Computed values

We ran HSEsol on cesium silver indium bromide (P-3m1) and found that its magnetic moment is 0.00 μB per atom.
We ran DFT (r2SCAN) on La2CoO2S2 (P42/nmc) and found that its magnetic moment is 0.00 μB per atom.
We ran DFT (r2SCAN) on Pt2ZnBi2 (Immm) and found that its magnetic moment is 0.00 μB per atom.
We ran r²SCAN+rVV10 on AgPdO2 (P2/m) and found that its magnetic moment is 0.00 μB per atom.
We ran r²SCAN+rVV10 on Zn3Te2I2 (Fmm2) and found that its magnetic moment is 0.00 μB per atom.
We ran DFT (r2SCAN) on RbNaMg2F6 (Cmcm) and found that its magnetic moment is 0.00 μB per atom.
When V5F12 (C2/m) is calculated with r²SCAN+U (remark: the magnetic order is undecided), the magnetic moment is 0.76 μB per atom.
When Sc2Be3P4 (P63mc) is calculated with DFT (r2SCAN), the magnetic moment is 0.00 μB per atom.